Simulation summary

Formula  Symmetry  Method  Result
orthorhombic Ru$_7$Rh  Cmm2  PBEsol  volume of the unit cell (Z = 2) 213.3 Å³
orthorhombic MgSc$_2$Hf  Cmmm  r2SCAN+D3(BJ)  volume of the conventional unit cell (8 atoms) 183.5 Å³
trigonal LaPtGaO$_6$  P312  optB88-vdW  cell volume V (Z = 1) 123.5 Å³
Pt5GeP  P4/mmm  r2SCAN+rVV10  volume of the unit cell 106.0 Å³; number of atoms in the cell 7